DFT results

[r²SCAN] orthorhombic MgCrO4 (magnesium chromate) in #63: bulk over shear modulus = 1.50, longitudinal sound speed = 6.50 km/s, transverse sound speed = 3.86 km/s, mean sound speed = 4.28 km/s, Debye temperature = 555 K, minimum lattice thermal conductivity = 1.5 W/(m K)
[r²SCAN] monoclinic Sr8AgIn2 in #12 (remark: metallic, and in good metals electrons carry most of the heat): bulk over shear modulus = 1.70, longitudinal sound speed = 2.94 km/s, transverse sound speed = 1.69 km/s, mean sound speed = 1.88 km/s, Debye temperature = 163 K, minimum lattice thermal conductivity = 0.30 W/(m K)
[r²SCAN] orthorhombic AgPO3 (silver metaphosphate) in #62: bulk over shear modulus = 1.75, longitudinal sound speed = 2.39 km/s, transverse sound speed = 1.36 km/s, mean sound speed = 1.51 km/s, Debye temperature = 187 K, minimum lattice thermal conductivity = 0.49 W/(m K)
[r2SCAN+U] triclinic LiCrMo2O8 in #2: bulk over shear modulus = 1.92, longitudinal sound speed = 5.09 km/s, transverse sound speed = 2.82 km/s, mean sound speed = 3.14 km/s, Debye temperature = 398 K, minimum lattice thermal conductivity = 1.1 W/(m K)
[r2SCAN+rVV10] triclinic C26H6F10N2 in #2: bulk over shear modulus = 2.64, longitudinal sound speed = 3.70 km/s, transverse sound speed = 1.85 km/s, mean sound speed = 2.08 km/s, Debye temperature = 276 K, minimum lattice thermal conductivity = 0.82 W/(m K)
[r2SCAN+rVV10] hexagonal mercuric oxide: bulk over shear modulus = 2.81, longitudinal sound speed = 2.47 km/s, transverse sound speed = 1.21 km/s, mean sound speed = 1.36 km/s, Debye temperature = 161 K, minimum lattice thermal conductivity = 0.43 W/(m K)
[r²SCAN] Gd3CuSnS7 in P63: bulk over shear modulus = 2.10, longitudinal sound speed = 4.26 km/s, transverse sound speed = 2.30 km/s, mean sound speed = 2.57 km/s, Debye temperature = 273 K, minimum lattice thermal conductivity = 0.63 W/(m K)
[r²SCAN] orthorhombic Y2NiIrGa4 in #38 (remark: metallic, and in good metals electrons carry most of the heat): bulk over shear modulus = 2.15, longitudinal sound speed = 4.55 km/s, transverse sound speed = 2.44 km/s, mean sound speed = 2.72 km/s, Debye temperature = 311 K, minimum lattice thermal conductivity = 0.77 W/(m K)
[r²SCAN] Sc5Hf in Amm2 (remark: metallic, and in good metals electrons carry most of the heat): bulk over shear modulus = 1.68, longitudinal sound speed = 4.99 km/s, transverse sound speed = 2.88 km/s, mean sound speed = 3.20 km/s, Debye temperature = 329 K, minimum lattice thermal conductivity = 0.71 W/(m K)
[r²SCAN] CaSiTeO6 in P-31c: bulk over shear modulus = 1.82, longitudinal sound speed = 7.03 km/s, transverse sound speed = 3.96 km/s, mean sound speed = 4.40 km/s, Debye temperature = 576 K, minimum lattice thermal conductivity = 1.6 W/(m K)
[r²SCAN] HfPtGa in P-62c (remark: metallic, and in good metals electrons carry most of the heat): bulk over shear modulus = 2.04, longitudinal sound speed = 4.56 km/s, transverse sound speed = 2.48 km/s, mean sound speed = 2.77 km/s, Debye temperature = 319 K, minimum lattice thermal conductivity = 0.79 W/(m K)
[r²SCAN] ErZnIn in P63/mmc (remark: metallic, and in good metals electrons carry most of the heat): bulk over shear modulus = 1.48, longitudinal sound speed = 4.00 km/s, transverse sound speed = 2.38 km/s, mean sound speed = 2.64 km/s, Debye temperature = 281 K, minimum lattice thermal conductivity = 0.62 W/(m K)